DFT results

A Sc-for-In substitution in rock salt indium phosphide (1 in 16) was studied in DFT-PBEsol, where its substitutional energy equals -2.28 eV.
A Se-for-Br substitution in orthorhombic ZrIBr₂ (Cmcm, #63) (1 in 16) was studied in rVV10, where its substitutional energy equals 0.43 eV.